{"compound": "ordered GeS0.2Te0.8 (010)", "space_group": "Cm, monoclinic", "system": "6.1-Å-thick slab", "method": "DFT-PBEsol", "surface electron affinity [eV]": 4.33}
{"compound": "Ca2Pd2Cd (112)", "space_group": "Immm, orthorhombic", "method": "DFT-r2SCAN", "surface energy [J/m²]": 0.81}
{"compound": "K3BN2", "space_group": "R-3m, rhombohedral", "method": "r2SCAN+rVV10", "net moment [μB per atom]": 0.00}
{"compound": "SnNbS4", "space_group": "P-3m1", "method": "DFT-r2SCAN", "remark": "the magnetic order is undecided", "largest atomic moment [μB]": 0.43, "magnetisation [T]": 0.06, "size of the spin polarisation at Fermi level [%]": 12, "lead of parallel spins over the best other order [meV per magnetic atom]": 0.0}
{"compound": "Co2ZnSi", "space_group": "Fm-3m, cubic", "method": "DFT-r2SCAN", "density [g/cm³]": 8.11, "cohesive energy [eV/atom]": 4.14, "states at Fermi level [per eV per atom]": 0.299}
{"compound": "NaMoO3(OH)·H2O", "space_group": "P21", "method": "r2SCAN+rVV10", "energy of formation [eV per atom]": -1.65}
{"compound": "Al3Ag", "space_group": "P4/mmm, tetragonal", "method": "DFT-r2SCAN", "elastic Debye temperature [K]": 411.4}
{"compound": "Ir4ZnB3", "space_group": "Pmmm, orthorhombic", "system": "wavelength: 633, thickness: 10", "method": "PBEsol, from the optical spectrum", "plasma energy of the free electrons [eV]": 5.67}
{"compound": "CsCu2Si", "space_group": "R-3m, rhombohedral", "method": "DFT-r2SCAN", "phonon-limited resistivity at 300 K along the best direction [μΩ cm]": 18.17, "ratio of the highest to the lowest resistivity by direction": 12.96, "phonon-limited resistivity at 77 K by Ziman's formula in r2SCAN [μΩ cm]": 5.30, "rise of the phonon-limited resistivity with temperature at 300 K in r2SCAN [% per K]": 0.35, "Drude lifetime of the electrons at 300 K in r2SCAN [fs]": 7.8, "plasma energy in r2SCAN [eV]": 4.89}
{"compound": "K4PbO3", "space_group": "P-1, triclinic", "method": "DFT-r2SCAN", "electronic permittivity by r2SCAN": 3.27}
{"compound": "thallium oxyfluoride", "space_group": "C2/c, monoclinic", "method": "DFT-r2SCAN", "volume [Å³ per atom]": 14.2}
{"compound": "calcite (calcium carbonate)", "method": "DFT-PBEsol", "lowest optical phonon at the zone centre (negative if imaginary) [cm⁻¹]": 98.34}